First-principles data

crystal; space group; functional; intraband plasma frequency [eV]
Sc2InS; P63/mmc; r²SCAN+rVV10, from the optical spectrum; 3.44
AsCuHoO; P4/nmm; r²SCAN, from the optical spectrum; 3.63